First-principles data

With r2SCAN, we obtain for MgMo4Ir5 in P4/mmm an interband ε2 (3 eV) of 25 and an interband ε2 (5 eV) of 13.
Calculations on Ti4Co2Ni3 in C2/m with r2SCAN yield a mean Bader basin volume (Ti) of 10.0 Å³, a mean Bader basin volume (Co) of 15.7 Å³ and a mean Bader basin volume (Ni) of 15.1 Å³.
With r2SCAN, we obtain for B4P2AsSb in R3m a formation energy of -0.1 eV/atom.
Calculations on Sc2InGaN4 in P4mm with PET-MAD-S 1.6 (machine-learned potential) yield a formation energy of -1.1 eV/atom.
With LDA, we obtain for 2H-niobium disulfide ([11-20] axis strained by +3%, remaining dimensions unchanged) a lowest optical phonon at the zone centre (negative if imaginary) of 40.76 cm⁻¹.
Calculations on Sn4SiAs6 in Cc with r²SCAN+rVV10 yield a field gradient Vzz (Si) of -0.87 ×10²¹ V/m² and a field gradient's asymmetry (Si) of 0.89.
Calculations on CuPt-type Ga2AsSb with PBEsol yield a density of states within about 0.2 eV of the Fermi level of 0.028 states/eV per atom.
Calculations on CuAuGa in P42/mmc with r2SCAN yield a reflectance (450 nm) of 67 %, a reflectance (550 nm) of 71 %, a reflectance (633 nm) of 66 % and a reflectance (650 nm) of 65 %.
With r2SCAN, we obtain for Sc2Fe5SiB2 in Pbam an electrons per atom (filled shells, Sc 3d) of 2.0, a band centre from the Fermi level (filled shells, Sc 3d) of -2.32 eV, an electrons per atom (filled shells, Fe 3d) of 6.9, a band centre from the Fermi level (filled shells, Fe 3d) of -2.26 eV, an electrons per atom (filled shells, Si 3p) of 3.1 and a band centre from the Fermi level (filled shells, Si 3p) of -4.11 eV.
Calculations on Fm-3m Cu(100) on C2/c CaAl4O7(100) with r²SCAN+rVV10 (remark: this method failed a lab check: work of separation) yield a work of separation of 0.765 J/m².
With r2SCAN, we obtain for Pd5Ag4Au in P4/mmm a mean Bader charge (Pd) of -0.09 e, a mean Bader charge (Ag) of 0.13 e and a mean Bader charge (Au) of -0.07 e.
Calculations on Ba4Hg2BiAsSb2 in Pm with PET-MAD-S 1.6 (machine-learned potential) yield a lowest optical phonon at the zone centre (negative if imaginary) of 37.96 cm⁻¹.